## Al2 Fe1 O8 Te1 (Cmmm, #65)
r²SCAN+U results
elastic constant C44: 160 GPa
elastic constant C55: 153 GPa
elastic constant C66: 67.5 GPa

## Ca1 N1 Sn1 Y2 (P4/mmm, #123)
r²SCAN results
elastic constant C11: 182 GPa
elastic constant C12: 47.8 GPa
elastic constant C13: 39.4 GPa
elastic constant C33: 143 GPa
elastic constant C44: 61.2 GPa
elastic constant C66: 66.6 GPa